W2Fe3Co (space group P6_3/mmc)
functional: DFT-r2SCAN
remark: metallic, and in good metals electrons carry most of the heat
bulk over shear modulus: 2.09
longitudinal sound speed: 5.44 km/s
transverse sound speed: 2.94 km/s
mean sound speed: 3.28 km/s
Debye temperature: 419 K
minimum lattice thermal conductivity: 1.2 W/(m K)

CaAg2GaAl (space group Imm2)
functional: DFT-r2SCAN
remark: metallic, and in good metals electrons carry most of the heat
bulk over shear modulus: 3.98
longitudinal sound speed: 3.89 km/s
transverse sound speed: 1.69 km/s
mean sound speed: 1.91 km/s
Debye temperature: 207 K
minimum lattice thermal conductivity: 0.54 W/(m K)